Task: estimate the DFT (PBE) result for Cs4SnPI3 (P-6m2).
Answer: volume of the conventional unit cell (9 atoms) 527.8 Å³

Task: estimate the SevenNet-l3i5+D3(BJ) (machine-learned potential) result for LiTeO3F (C2/m) (remark: doubtful: it relaxed to a cell whose proportions differ from the given one's by over 8%).
Answer: volume of the conventional unit cell 341.6 Å³ and number of formula units Z 4